DFT results

compound; space group; functional; remark; result
intermetallic Pt5Au; P4/mmm, #123; SG4; -; "unit cell volume 91.67 Å³; number of atoms in the cell 6"
TaSiAs; P4/nmm, #129; vdW-DF-cx; -; "unit cell volume 95.70 Å³; number of atoms in the cell 6"
Ga3InP3As; R3m, #160; DFT-PBEsol; -; unit cell volume (hexagonal axes, 24 atoms) 527.8 Å³
SrGd2O4 (strontium gadolinium oxide); Pnma, #62; DFT-r2SCAN; -; unit cell volume (Z = 4) 423.6 Å³
La2AlZn; Cmmm; r²SCAN+D4+SOC; -; "unit cell volume 214.3 Å³; number of atoms in the cell 8; volume per atom 26.78 Å³"
Nb4CN2; I-4m2; DFT-HSE06; -; "unit cell volume 166.7 Å³; number of atoms in the cell 14"
MgZnO2; P4/nmm; PET-OMAD-S (machine-learned potential); -; unit cell volume (8 atoms) 76.39 Å³
intermetallic ScCoSn; Pnma, #62; DFT-r2SCAN; -; "unit cell volume 222.4 Å³; number of atoms in the cell 12"
Cu3Ga2AlO6 (copper gallium aluminum oxide); C2/m, #12; SevenNet-0 (machine-learned potential); -; "unit cell volume 263.3 Å³; number of formula units Z 2"
intermetallic Sr2CdPb; Fm-3m, #225; DFT-r2SCAN; -; "unit cell volume 537.0 Å³; number of formula units Z 4"
intermetallic MgVPd4; P4/mmm, #123; DFT-r2SCAN; -; "unit cell volume 89.64 Å³; number of formula units Z 1; volume per atom 14.94 Å³"
Ag3Ba2O4Br2; I4/mmm, #139; rev-vdW-DF2; -; "unit cell volume 489.1 Å³; number of formula units Z 2"
ZrHfGe2O8; Pm, #6; SevenNet-0 (machine-learned potential); -; "unit cell volume 140.5 Å³; number of formula units Z 1"
LiNaMoO4; I-4; DFT-r2SCAN; -; "unit cell volume (14 atoms) 223.4 Å³; volume per atom 15.95 Å³"
AlSb2O6; P42/mnm, #136; DFT-r2SCAN; -; "unit cell volume 203.4 Å³; number of atoms in the cell 18"
As2Sb2S3Te3; R-3m, #166; rVV10; -; "unit cell volume (hexagonal axes) 806.4 Å³; number of atoms in the cell 30"
Sn6Si5Ge; Cm, #8; DFT-PBEsol; doubtful: it relaxed to a cell whose proportions differ from the given one's by over 8%; "unit cell volume 647.8 Å³; number of formula units Z 2; volume per atom 26.99 Å³"
3C-SiC; F-43m, #216; r²SCAN+rVV10; -; unit cell volume (Z = 4) 82.48 Å³
B2 OsTi; Pm-3m, #221; optB86b-vdW; -; "unit cell volume 29.12 Å³; number of formula units Z 1"
InGa3Al2P6 (indium gallium aluminum phosphide); Cm, #8; DFT-PBEsol; -; "unit cell volume (Z = 2) 512.2 Å³; volume per atom 21.34 Å³"
BaLaScO4 (barium lanthanum scandium oxide); I4mm, #107; DFT-PBE; -; unit cell volume (Z = 2) 218.5 Å³
Ti2CdZnMg2O8; Imm2, #44; SevenNet-l3i5 (machine-learned potential); -; unit cell volume (28 atoms) 326.2 Å³
intermetallic Ta2W4Mo; R-3m, #166; DFT-r2SCAN; -; "unit cell volume (hexagonal axes) 343.6 Å³; number of atoms in the cell 21"
Cs3Zr2Cl9 (cesium zirconium chloride); P63/mmc, #194; r²SCAN+rVV10; -; unit cell volume (Z = 2) 827.1 Å³
intermetallic K2LiScBi2; Ibam, #72; DFT-PBE; -; unit cell volume (24 atoms) 834.7 Å³
Ag4Al; I4/m; MACE-MPA-0 (machine-learned potential); -; "unit cell volume 173.5 Å³; number of formula units Z 2; volume per atom 17.35 Å³"
intermetallic MoFe5; C2/m, #12; DFT-r2SCAN; doubtful; "unit cell volume (12 atoms) 146.8 Å³; volume per atom 12.23 Å³"
ScAuAg2; P4mm; TM; -; unit cell volume (4 atoms) 71.96 Å³
InAgTe2 chalcopyrite; -; DFT-PBE; -; "unit cell volume 575.3 Å³; number of atoms in the cell 16"
CdZn3SnO6 (cadmium zinc tin oxide); R3m, #160; DFT-r2SCAN; -; unit cell volume (hexagonal axes, 33 atoms) 417.9 Å³
intermetallic Mn4Fe3Al; Immm, #71; DFT-r2SCAN; -; "unit cell volume 207.7 Å³; number of atoms in the cell 16"
Pu2Tc3Ru3B4 (plutonium technetium ruthenium boride); P6/mmm, #191; DFT-PBE; -; "unit cell volume 160.6 Å³; number of formula units Z 1; volume per atom 13.38 Å³"